- trigonal LiBiCl6 [P312]: PET-MAD-S 1.6 (machine-learned potential) unit cell volume (Z = 1) 202.1 Å³, volume per atom 25.27 Å³
- rhombohedral Cr3MnSi4 [R3]: DFT-r2SCAN conventional cell volume (hexagonal axes) 289.7 Å³, number of atoms in the cell 24